Calculated properties

La2MgRh3As4 (space group P-4m2, tetragonal) by r2SCAN meta-GGA => convex hull distance ΔE_hull 74 meV per atom, energy of cohesion 4.79 eV per atom, total density of states (TDOS) at E_F 0.37 per eV per atom, unenhanced Sommerfeld coefficient γ 8.8 mJ/(mol K²), crystal density 7.79 g/cc
Ti2CTe2 (space group P-3m1) by r2SCAN+rVV10 => convex hull distance ΔE_hull 133 meV per atom, energy of cohesion 5.28 eV per atom, total density of states (TDOS) at E_F 0.84 per eV per atom, unenhanced Sommerfeld coefficient γ 9.95 mJ/(mol K²), crystal density 6.38 g/cc, DFT+SOC formation energy -0.768 eV per atom
La2Pd3Sn4Ge (space group P-4m2, tetragonal) by r2SCAN meta-GGA => convex hull distance ΔE_hull 63 meV per atom, energy of cohesion 4.45 eV per atom, total density of states (TDOS) at E_F 0.46 per eV per atom, unenhanced Sommerfeld coefficient γ 10.9 mJ/(mol K²), crystal density 8.19 g/cc, DFT+SOC formation energy -0.734 eV per atom
MnScCr2Se6 (space group R3, rhombohedral) by r2SCAN meta-GGA => convex hull distance ΔE_hull 100 meV per atom, energy of cohesion 3.96 eV per atom, total density of states (TDOS) at E_F 0.37 per eV per atom, unenhanced Sommerfeld coefficient γ 8.7 mJ/(mol K²), crystal density 5.27 g/cc
Rh3GaAl2 (space group P4/mmm, tetragonal) by r2SCAN meta-GGA => convex hull distance ΔE_hull 0.0 meV per atom, energy of cohesion 5.41 eV per atom, total density of states (TDOS) at E_F 0.24 per eV per atom, unenhanced Sommerfeld coefficient γ 3.42 mJ/(mol K²), crystal density 9.00 g/cc
Sc5Pt3 (space group P63/mcm, hexagonal) by r2SCAN meta-GGA => convex hull distance ΔE_hull 29 meV per atom, energy of cohesion 5.73 eV per atom, total density of states (TDOS) at E_F 0.91 per eV per atom, unenhanced Sommerfeld coefficient γ 17.20 mJ/(mol K²), crystal density 8.67 g/cc, DFT+SOC formation energy -1.081 eV per atom
La3Rh4Ge4 (space group I-43m, cubic) by r2SCAN meta-GGA => convex hull distance ΔE_hull 101 meV per atom, energy of cohesion 5.35 eV per atom, total density of states (TDOS) at E_F 0.77 per eV per atom, unenhanced Sommerfeld coefficient γ 19.8 mJ/(mol K²), crystal density 8.20 g/cc [experiment: La3Rh4Ge4 (U3Ni4Si4 type, Immm): density = 8.32 g/cm³]
BaNi2SnSb (space group P4/nmm, tetragonal) by r2SCAN meta-GGA => convex hull distance ΔE_hull 108 meV per atom, energy of cohesion 3.92 eV per atom, total density of states (TDOS) at E_F 0.60 per eV per atom, unenhanced Sommerfeld coefficient γ 7.05 mJ/(mol K²), crystal density 7.52 g/cc, DFT+SOC formation energy -0.493 eV per atom